Simulation summary

With r2SCAN, we obtain for B3MnNb in Cmcm a states at the Fermi level per eV per atom of its element (Nb 4d) of 0.47, a states at the Fermi level per eV per atom of its element (Mn 3d) of 0.63 and a states at the Fermi level per eV per atom of its element (B 2p) of 0.067.
With r2SCAN, we obtain for AlGa2Pt2 in P-3m1 a states at the Fermi level per eV per atom of its element (Pt 5d) of 0.12, a states at the Fermi level per eV per atom of its element (Ga 4s) of 0.046, a states at the Fermi level per eV per atom of its element (Ga 4p) of 0.14 and a states at the Fermi level per eV per atom of its element (Al 3p) of 0.16.
With r2SCAN+rVV10, we obtain for AsGe3Te3Y8 in R-3m a states at the Fermi level per eV per atom of its element (Y 4d) of 0.45, a states at the Fermi level per eV per atom of its element (Ge 4s) of 0.002, a states at the Fermi level per eV per atom of its element (Ge 4p) of 0.089, a states at the Fermi level per eV per atom of its element (As 4s) of 0.005, a states at the Fermi level per eV per atom of its element (As 4p) of 0.011 and a states at the Fermi level per eV per atom of its element (Te 5s) of 0.002.
Calculations on Ag8CuF6 in P-1 with r2SCAN yield a states at the Fermi level per eV per atom of its element (Ag 4d) of 0.034, a states at the Fermi level per eV per atom of its element (Cu 3d) of 0.13 and a states at the Fermi level per eV per atom of its element (F 2p) of 0.036.
With r2SCAN, we obtain for IrNi2Zn in Cmmm a states at the Fermi level per eV per atom of its element (Ni 3d) of 0.82, a states at the Fermi level per eV per atom of its element (Ir 5d) of 1.07 and a states at the Fermi level per eV per atom of its element (Zn 3d) of 0.013.
Calculations on CuNTi2 in Cmcm with r2SCAN yield a states at the Fermi level per eV per atom of its element (Ti 3d) of 0.69, a states at the Fermi level per eV per atom of its element (Cu 3d) of 0.091 and a states at the Fermi level per eV per atom of its element (N 2p) of 0.051.
With r2SCAN, we obtain for B4TiY in P6/mmm a states at the Fermi level per eV per atom of its element (Y 4d) of 0.53, a states at the Fermi level per eV per atom of its element (Ti 3d) of 0.54 and a states at the Fermi level per eV per atom of its element (B 2p) of 0.078.
With r2SCAN, we obtain for HfNiSi2Zr in C2/m a states at the Fermi level per eV per atom of its element (Hf 5d) of 0.88, a states at the Fermi level per eV per atom of its element (Zr 4d) of 1.07, a states at the Fermi level per eV per atom of its element (Ni 3d) of 0.51 and a states at the Fermi level per eV per atom of its element (Si 3p) of 0.16.